Computed values

When SrAlSiH in P3m1, #156 (biaxially strained by -0.75% in the (0001) plane) is calculated with PBEsol, the transverse speed of sound in a polycrystal is 3.677 km/s and the elastic Debye temperature is 459.5 K.

When MnTaO4 in Pc is calculated with PBE, the energy of formation is -2.3 eV/atom.

When ZrCrB8 in Pmmm, #47 is calculated with r2SCAN, the net moment is 0.0 μB/atom.

We ran LDA on ordered Ga0.5Al0.5N in R-3m, #166 and found that its volume is 9 Å³/atom.

We ran r2SCAN on ThRhPd2 in Cmcm, #63 and found that its volume is 18 Å³/atom.

When ordered Ta0.5Nb0.5GeSi in Cm, #8 is calculated with WC (remark: doubtful: it includes the strain energy of another functional's geometry), the energy of formation is -0.4 eV/atom.

We ran r2SCAN on Sr3LaPd4 in Im-3m, #229 (non-spin-polarized) and found that its density is 6.88 g/cm³, its cohesive energy is 3.82 eV/atom and its states at Fermi level is 0.313 per eV per atom.

We ran r²SCAN+U on AgMoF8 in P31c, #159 and found that its largest atomic moment is 0.36 μB, its magnetisation is 0.00 T and its lead of parallel spins over the best other order is -28 meV per magnetic atom.

We ran HSE06 on Cs4Au2SbP in Amm2 and found that its calculated band gap is 1.6 eV.

When Rh2CoSn in I4/mmm, #139 (double counting: fixed, kelvin: 600) is calculated with PBEsol+DMFT at 600 K with a fixed double counting, paramagnetic, the paramagnet's gap by DMFT is 0.0 eV, the paramagnet's largest lasting local moment along one axis by DMFT is 1.9 μB and the largest instantaneous local moment along one axis by DMFT is 2.03 μB.

When a sheet of As4P3I3 in Cm, #8 (2L) is calculated with PBE+D3(BJ), the density of states within about 0.2 eV of the Fermi level is 0.344 states/eV per atom.

We ran r2SCAN on B19 VPt in Pmma, #51 and found that its energy of formation is -0.7 eV/atom.

We ran r2SCAN on LaScB2Se6 in R-3, #148 (constrained to the LaScB2S6 lattice) and found that its mean distance to the nearest neighbour is 2.065 Å and its mean distance from the Se site to its first shell of neighbours is 1.902 Å.

When ordered W0.5Mo0.5N in Pmc21, #26 is calculated with LDA, the calculated band gap is 0.0 eV.

We ran r²SCAN+rVV10 on BN in P-6m2, #187 (optimized from the WC prototype) (remark: doubtful: it includes the strain energy of another functional's geometry) and found that its energy relative to the zinc blende structure is 2701 meV/atom.

When ScInN2 in P4/mmm is calculated with r2SCAN, the mean electron mass is 0.13 m_e.